Computed values

[r²SCAN] BiMg7 (space group Fm-3m, No. 225): color coordinate L* = 92, CIE a* = -2, CIELAB yellow-blue coordinate b* = -2, CIELAB chroma C* = 3
[r²SCAN] Sn4V6YGe2 (space group P6/mmm, No. 191): color coordinate L* = 76, CIE a* = -1, CIELAB yellow-blue coordinate b* = 3, CIELAB chroma C* = 3